Computed values

| Formula | Symmetry | Functional | Volume of the unit cell (8 atoms) [Å³] |
|---|---|---|---|
| Zr6InSi | Pm-3 | rSCAN | 170.1 |